Simulation summary

[r²SCAN+D4] AlHgCuBr6 (P1, no. 1): computed band-gap energy = 1.79 eV
[r²SCAN+rVV10] YP12I3 (P-1, no. 2): volume = 26.7 A^3/atom
[HSEsol] half-Heusler NiYSb, under uniaxial strain of -1.5% in the [001] direction: computed minimum vertical band gap = 1.600 eV
[DFT-r2SCAN] AuMgAs (F-43m, no. 216): mass density = 8.17 g cm⁻³, energy above the convex hull of competing phases = 43 meV atom⁻¹, cohesive energy per atom = 3.11 eV/atom, D(E_F) = 0.11 per eV per atom